Computed values

NiAs-type beryllium telluride (P6<sub>3</sub>/mmc) was studied in HSE06, where its computed energy gap including spin-orbit interaction equals 0.00 eV. In the lab, BeTe (F-43m) shows a band gap of 2.8 eV.

Within HSE06, Gd<sub>8</sub>O<sub>32</sub>RhTa<sub>7</sub> (C2) is found to have a computed energy gap including spin-orbit interaction of 2.00 eV.

CNbS<sub>2</sub>Ta (P3m1) was studied in HSE06, where its computed energy gap including spin-orbit interaction equals 0.00 eV.

BaBi<sub>2</sub> (P2<sub>1</sub>/m) was studied in r2SCAN+rVV10, where its computed energy gap including spin-orbit interaction equals 0.00 eV.

CuPt<sub>2</sub>Sr<sub>4</sub> (R-3m) was studied in r2SCAN, where its computed energy gap including spin-orbit interaction equals 0.00 eV.

Within r2SCAN, Ge<sub>8</sub>Yb<sub>3</sub> (P-1) is found to have a computed energy gap including spin-orbit interaction of 0.00 eV.

Within r2SCAN, La2Ir3AuAs4 (P-4m2) is found to have a computed energy gap including spin-orbit interaction of 0.00 eV.

Within r2SCAN+rVV10, La<sub>2</sub>PSb (P4/mmm) is found to have a computed energy gap including spin-orbit interaction of 0.00 eV.

Within r2SCAN+rVV10, Sb (elemental antimony) (Cmce) is found to have a computed energy gap including spin-orbit interaction of 0.00 eV. Experiment gives Sb (amorphous) a band gap of 0.1 eV.

Cs2Lu2Sb2S (I4/mmm) was studied in HSE06, where its computed energy gap including spin-orbit interaction equals 0.00 eV.

CuSn4 (I4/mmm) was studied in r2SCAN, where its computed energy gap including spin-orbit interaction equals 0.00 eV.

Ag7Au2Al2 (C2/m) was studied in r2SCAN, where its computed energy gap including spin-orbit interaction equals 0.00 eV.